Compound, Symmetry, System, Theory, Remark, Surface energy σ [J m-2]
(0001) hexagonal NiTe surface, -, half a layer of Te termination above Ni, r²SCAN, -, 0.50
TiGe, Pnma, (110) surface, GGA-PBEsol, -, 1.60
(010) HgZnS₂ surface, #33, 7.9 Å film, HISS, doubtful: it includes the strain energy of another functional's geometry, 0.32
(100) Cd₇ZnTe₈ surface, #216, half a layer of Cd termination above 4 Te, r2SCAN+rVV10, -, 0.46